Calculated properties

Compound; Space group; Method; Result
Li4VTe3O12; P2; HSE06 hybrid DFT; sizes of the largest moments within atomic spheres (V) 0.80 μB
intermetallic OsBi2; Pnnm; SevenNet-l3i5 (machine-learned potential); lowest optical phonon at the zone centre (negative if imaginary) 33.97 cm⁻¹